Calculated properties

Formula & Symmetry & Theory & Result \\
\hline
La$_4$ThP$_3$S$_2$ & I4/mmm, tetragonal & DFT-PBEsol & cell volume V 505.6 Å³; number of formula units Z 2 \\
Cd5HgS4Se2 & P3m1 & DFT-HSE06 & cell volume V (12 atoms) 321.7 Å³ \\
Ba4Al2Hf2O11 & P63/mmc & DFT-r2SCAN & cell volume V (76 atoms) 1100 Å³ \\
MnBrCl & P2/m, monoclinic & r2SCAN+rVV10 & cell volume V (Z = 2) 147.5 Å³ \\
strontium sulphate & I4$_1$/amd, tetragonal & PET-OMAD-S (machine-learned potential) & cell volume V (Z = 4) 333.7 Å³ \\
Be$_2$(BO$_3$)(OH) & C2, monoclinic & r2SCAN+rVV10 & cell volume V 146.9 Å³; number of atoms in the cell 16 \\
ScRuCo$_2$C & P4/mmm, tetragonal & DFT-PBEsol & cell volume V 57.63 Å³; number of atoms in the cell 5 \\
Sc$_6$O$_4$N & C2, monoclinic & DFT-r2SCAN & cell volume V 267.9 Å³; number of atoms in the cell 22 \\